Computed values

Compound  Symmetry  System  Functional  Remark  Result
Y5AgAl4  P4/mmm  -  r2SCAN  -  spectral reflectance R(λ) at 450 nm 57 %; spectral reflectance R(λ) at 550 nm 59 %; spectral reflectance R(λ) at 633 nm 60 %; spectral reflectance R(λ) at 650 nm 60 %
Ga4BAs5  I-4m2  +2% uniaxial strain along [100], other dimensions held  r2SCAN  without LO-TO splitting  maximum zone-center phonon frequency (no LO-TO splitting) 566 cm-1
ZnPtF6  R-3  holes  r2SCAN with spin–orbit coupling  The holes are so heavy that they may hop rather than move in bands, which the calculation assumes  S at carrier concentration 1e+18 cm⁻³ and T = 300 K 850 μV/K; S at carrier concentration 1e+19 cm⁻³ and T = 300 K 652 μV/K; S at carrier concentration 1e+20 cm⁻³ and T = 300 K 453 μV/K; S at carrier concentration 1e+21 cm⁻³ and T = 300 K 253 μV/K
Co3PtNi2  P2/m  -  r2SCAN  -  volume 11.7 Å³ per atom